| Crystal | Symmetry | System | measured | Method | Calculated band gap [eV] |
|---|---|---|---|---|---|
| Sb2O6S | C2, no. 5 | - | - | HSE | 4.96 |
| hafnium trisulfide | - | two-dimensional crystal | - | HSE | 2.05 |
| antimony telluride | C2/m, no. 12 | - | Sb2Te3 (phase not stated): band gap = 0.3 eV (thermal gap, slowly crystallized samples; zero gap also reported) | HSE | 0.52 |
| rock-salt SrS | Fm-3m | at 6 GPa | SrS (Fm-3m) at ambient pressure: band gap = 4.1 eV (298 K) | GW (G0W0@PBE) | 3.58 |